Simulation summary

We ran DFT-PBEsol on monoclinic Ag₂CdSnSTe₃ (Cm) and found that its volume is 30.2 Å^3/atom.